Within r²SCAN, tetragonal Cu3Ge [I4/mmm] is found to have a unit cell volume (Z = 2) of 98.96 Å³. Within TPSS, orthorhombic Al4AsSb3 [Pmm2] is found to have a unit cell volume of 224.9 Å³ and a number of formula units Z of 1. orthorhombic Ta2NbZrSiGe [Imm2] was studied in GAM, where its unit cell volume equals 414.6 Å³, its number of atoms in the cell equals 24 and its volume per atom equals 17.27 Å³. Within r²SCAN, monoclinic Al2Ga5Sc5 [C2/m] is found to have a unit cell volume of 445.7 Å³ and a number of formula units Z of 2.